Simulation summary

CsRbCd₂Sb₂ [P4mm] | GGA-PBEsol | unit cell volume 206.4 Å³ | number of atoms in the cell 6
BHS [R3m] | r²SCAN+rVV10 | cell volume V (hexagonal axes, Z = 3) 115.1 Å³